Calculated properties

Calculations on Sr2MgTeO6 (I4/m) with a calculation of effective masses (r2SCAN on HSE06's structure, without spin-orbit coupling) yield an average hole effective mass of 1.93 m0, an electron density-of-states effective mass of 0.44 m0, an electron effective mass in the lightest direction of 0.42 m0, a largest principal value of the conduction-band effective mass tensor of 0.47 m0, a splitting between the lowest and next conduction bands at the conduction band minimum of 2.52 eV and a m*_DOS,h of 7.31 m0.
With r2SCAN+D4, averaged at 300 K, we obtain for NeP2 (P6_3/mmc) an average hole effective mass of 2.01 m0.
With a calculation of effective masses (r2SCAN on HSE06+D3's structure, without spin-orbit coupling), we obtain for TlInS2 (thallium indium sulfide) (I4/mcm) an average hole effective mass of 0.53 m0, an electron density-of-states effective mass of 0.43 m0, an electron effective mass in the lightest direction of 0.28 m0, a largest principal value of the conduction-band effective mass tensor of 0.55 m0, a splitting between the lowest and next conduction bands at the conduction band minimum of 2.13 eV and a m*_DOS,h of 0.63 m0.
Calculations on CaZnAsI (P-3m1) with r2SCAN, averaged at 300 K yield an average hole effective mass of 0.73 m0.